First-principles data

HSE06 gives Ni5Pt7 (space group C2/m) a calculated VBM–CBM gap of 0.00 eV.
r2SCAN predicts that Sr3GeO5 (space group I4cm) has a B/G of 1.60, a vl of 5.40 km s⁻¹, a transverse sound velocity of 3.15 km s⁻¹, a Debye-averaged speed of sound of 3.49 km s⁻¹, a Debye temp. of 423 K and a theoretical minimum κL of 1.1 W/m-K.